crystal; symmetry; theory; result
SrNb2O6; P21/c; r²SCAN; "unit cell volume 477.4 Å³; number of formula units Z 4; volume per atom 13.26 Å³"
Bi2Pd5O8; P-4m2; r2SCAN+rVV10; "unit cell volume 194.6 Å³; number of atoms in the cell 15; volume per atom 12.97 Å³"
BiIrTe₆; R-3; r²SCAN; unit cell volume (hexagonal axes, Z = 3) 778.3 Å³
MnFePd₂Ni₄; P4/mmm; PET-OMat-S (machine-learned potential); "unit cell volume 99.60 Å³; number of atoms in the cell 8"
defect chalcopyrite CdIn₂Se₄; -; PET-MAD-S 1.6 (machine-learned potential); "unit cell volume (Z = 2) 410.4 Å³; volume per atom 29.31 Å³"
La₂Pd₃Cd₁₄; R-3m; r²SCAN; "unit cell volume (hexagonal axes) 1222 Å³; number of atoms in the cell 57; volume per atom 21.43 Å³"
Co₄Ti₃Mn; Im-3m; r²SCAN; "unit cell volume 205.6 Å³; number of atoms in the cell 16"
SrAu; Pm-3m; r²SCAN; unit cell volume (2 atoms) 55.02 Å³
Nd₂Mn₆Rh₆P₇; P-1; GGA-PBE; unit cell volume (21 atoms) 296.5 Å³
TaNiSi; C2/m; SevenNet-0 (machine-learned potential); "unit cell volume 164.7 Å³; number of formula units Z 4"
Lu₄FeCd₃; P4/mmm; GGA-PBEsol; "unit cell volume (Z = 1) 172.4 Å³; volume per atom 21.55 Å³"
BaPt₂Au₄; I4/mmm; r²SCAN; "unit cell volume 277.5 Å³; number of formula units Z 2"
Hg2MgZnSe4; I-4; HSE12s; "unit cell volume (16 atoms) 428.9 Å³; volume per atom 26.80 Å³"
LiMnAsO₄; I-4; PET-OMat-S (machine-learned potential); "unit cell volume 199.4 Å³; number of formula units Z 2"
ZrSi₂O₆; C222; GGA-PBEsol; "unit cell volume (18 atoms) 309.3 Å³; volume per atom 17.18 Å³"
NaIr₄CdSi₄; P4/mmm; r²SCAN; "unit cell volume 161.6 Å³; number of atoms in the cell 10"
Sr₂ScF₇; P2₁/c; r²SCAN; "unit cell volume (40 atoms) 544.4 Å³; volume per atom 13.61 Å³"
Hf₂GaC; R-3m; PET-MAD-S 1.6 (machine-learned potential); "unit cell volume (hexagonal axes) 194.5 Å³; number of formula units Z 3"
Mg₃Sc₂N₄; C2/c; PET-OMat-S (machine-learned potential); unit cell volume (Z = 4) 458.9 Å³
bromargyrite (AgBr); -; GGA-PBEsol; "unit cell volume (Z = 4) 182.6 Å³; volume per atom 22.82 Å³"
BaCa; P6₃/mmc; MS-B86bl; "unit cell volume 218.6 Å³; number of formula units Z 2; volume per atom 54.65 Å³"
pyrite-type PbO₂; -; LDA; "unit cell volume 156.0 Å³; number of atoms in the cell 12"
B₃N₂P; I-4m2; r²SCAN; "unit cell volume (Z = 2) 92.01 Å³; volume per atom 7.668 Å³"
B₁₂PbSn; P4/mmm; GGA-PBE; unit cell volume (14 atoms) 149.2 Å³